| Formula | Functional | Cell volume V [Å³] | Number of formula units Z |
|---|---|---|---|
| franklinite (ZnFe$_2$O$_4$) | revPBE | 628.3 | 8 |